[GGA-PBE] Sr2BiNbO6 (Amm2): unit-cell volume = 479.0 Å³, number of atoms in the cell = 20, volume per atom = 23.95 Å³
[PET-OMat-S+D3(BJ) (machine-learned potential)] InScAlN3 (Cm): volume of the unit cell = 318.7 Å³, number of formula units Z = 4, volume per atom = 13.28 Å³
[GGA-PBE] IrNi5Cu2Al8 (Cmmm): cell volume V (Z = 2) = 403.2 Å³
[GGA-PBEsol] LiAgSnNi3O8 (R3m): unit-cell volume (hexagonal axes) = 448.8 Å³, number of formula units Z = 3, volume per atom = 10.69 Å³
[r²SCAN+rVV10] Ir3AuBi8 (R-3): unit-cell volume (hexagonal axes) = 912.2 Å³, number of formula units Z = 3
[EAM (force field)] CoNiAgAl (Pmm2): unit cell volume (Z = 1) = 56.54 Å³
[HSE06 hybrid DFT] CdSnGeAsP (Pm): unit cell volume = 120.9 Å³, number of formula units Z = 1
[rigid-ion Morse (force field)] ordered Zr0.5Ti0.5O2 (Pmn21): unit cell volume = 231.6 Å³, number of atoms in the cell = 12
[N12] CdCl3 (C2) (remark: doubtful: it relaxed to a cell whose proportions differ from the given one's by over 8%): unit cell volume = 668.4 Å³, number of atoms in the cell = 16, volume per atom = 41.77 Å³
[r²SCANh] SrTa2O6 (Pnma): conventional cell volume (36 atoms) = 472.0 Å³
[r2SCAN meta-GGA] TmNi4P2 (P42/mnm): cell volume (14 atoms) = 174.7 Å³
[GGA-PBEsol] CdSnSb2 (R3m): conventional cell volume (hexagonal axes) = 412.5 Å³, number of formula units Z = 3, volume per atom = 34.38 Å³
[r2SCAN meta-GGA] Sr3Sn5 (Cmcm): cell volume (Z = 4) = 1017 Å³
[r2SCAN meta-GGA] NaSbTeO6 (Imma): volume of the unit cell = 524.9 Å³, number of formula units Z = 4
[r²SCAN+rVV10] Y2CuZnP2O2 (P-4m2): conventional cell volume = 125.2 Å³, number of atoms in the cell = 8
[r2SCAN meta-GGA] Ca3Ag4Au3 (Pnma): unit cell volume (Z = 4) = 883.2 Å³
[r2SCAN meta-GGA] TiW2C2 (Immm): conventional cell volume (Z = 2) = 117.3 Å³, volume per atom = 11.73 Å³
[PET-OMat-S (machine-learned potential)] AgPdSn (F-43m): cell volume V (Z = 4) = 257.2 Å³, volume per atom = 21.43 Å³
[PBEsol+U] AgTaO3 (R-3c): volume of the conventional unit cell (hexagonal axes, 30 atoms) = 358.1 Å³
[r²SCAN0] rock-salt RbI (Fm-3m): conventional cell volume (Z = 4) = 402.8 Å³
[r2SCAN meta-GGA] SrInVO4 (I4mm): volume of the unit cell = 184.1 Å³, number of atoms in the cell = 14, volume per atom = 13.15 Å³
[GGA-PBEsol] CrB-type YSi (Cmcm): cell volume V = 168.5 Å³, number of atoms in the cell = 8
[r²SCAN+U] RbCuO2 (Cmcm): cell volume = 310.6 Å³, number of formula units Z = 4, volume per atom = 19.41 Å³
[HSE06 hybrid DFT] V2IrC (R3m): volume of the unit cell (hexagonal axes, 12 atoms) = 133.8 Å³
[r2SCAN meta-GGA] LaRh2Si2 (I4/mmm): unit cell volume = 176.4 Å³, number of atoms in the cell = 10
[PET-MAD-S 1.6+D3(BJ) (machine-learned potential)] NaHgPS4 (I-4): unit cell volume = 366.3 Å³, number of formula units Z = 2
[GGA-PBE] La2Ni5Cu5 (Pmmm): volume of the unit cell = 180.2 Å³, number of atoms in the cell = 12
[r2SCAN meta-GGA] TaW2Pt (P4/nmm): unit cell volume = 130.2 Å³, number of formula units Z = 2
[MACE-MPA-0 (machine-learned potential)] ordered Mg0.5Cd0.5O (P4/mmm): cell volume V (4 atoms) = 47.98 Å³, volume per atom = 11.99 Å³
[r²SCAN+rVV10] La2BeO4 (P-6m2): cell volume = 104.9 Å³, number of atoms in the cell = 7
[GGA-PBEsol] Ti2PdNi3Al2 (P-4m2): volume of the unit cell (Z = 1) = 104.0 Å³
[r2SCAN meta-GGA] brownmillerite-type Ca2Cr2O5: unit cell volume (Z = 4) = 438.5 Å³